Computed values

Crystal & Space group & Theory & Result \\
\hline
tetragonal La8Sn5S (lanthanum tin sulfide) & I-4 & DFT (r2SCAN) & Curie point 48 K; magnetic transition temperature from mean-field theory (MFT) 54 K; paramagnetic Curie–Weiss temperature 54 K; magnon bandwidth W 200 meV \\
tetragonal Fe2TiSn intermetallic & P4/mmm & DFT (r2SCAN) & Curie point 871 K; magnon bandwidth W 534 meV \\
cubic CrSbTe & P2_13 & DFT (r2SCAN) & Curie point 286 K; magnetic transition temperature from mean-field theory (MFT) 377 K; paramagnetic Curie–Weiss temperature 377 K; magnon bandwidth W 94 meV; spin-wave exchange stiffness D 206 meV Å²; A_exch 3.3 pJ/m \\
rhombohedral NaCr(CO3)2 & R-3 & r2SCAN+U & Curie point 15 K; magnetic transition temperature from mean-field theory (MFT) 29 K; paramagnetic Curie–Weiss temperature 29 K; magnon bandwidth W 7.6 meV; spin-wave exchange stiffness D 5.7 meV Å²; A_exch 0.07 pJ/m \\
hexagonal Hf6FeSi2 (hafnium iron silicide) & P-62m & DFT (r2SCAN) & Curie point 225 K; magnetic transition temperature from mean-field theory (MFT) 420 K; paramagnetic Curie–Weiss temperature 420 K; magnon bandwidth W 176 meV \\
tetragonal Sc5Co2Pt intermetallic & I4/mcm & DFT (r2SCAN) & Curie point 39 K; magnetic transition temperature from mean-field theory (MFT) 165 K; paramagnetic Curie–Weiss temperature 165 K; magnon bandwidth W 223 meV \\
trigonal MgZnNiTi3O9 & P3 & r2SCAN+U & Curie point 2.9 K; magnetic transition temperature from mean-field theory (MFT) 4.5 K; paramagnetic Curie–Weiss temperature 0.76 K; magnon bandwidth W 1.6 meV \\